DFT (r2SCAN) gives ferroelectric LiNbO3 (+1.2% [0001] uniaxial strain) a softest optical mode frequency at q = 0 (negative if unstable) of 156.7 cm^-1, an average lattice thermal conductivity at room temperature of 4.420 W/(m K), a lattice contribution to the thermal conductivity normal to the c axis at room temperature of 3.914 W/(m K), a κL along the c axis at room temperature of 5.430 W/(m K) and a lattice thermal conductivity (κxx + κyy + κzz)/3 at room temperature with one isotope per element of 4.427 W/(m K). In the lab, unstrained LiNbO3 (R3c) shows a thermal conductivity of 4.6 W/(m K), a thermal conductivity of 4.5 W/(m K) (single crystal, in the basal plane, 300 K) and a thermal conductivity of 4.4 W/(m K) (single crystal, along c, 300 K).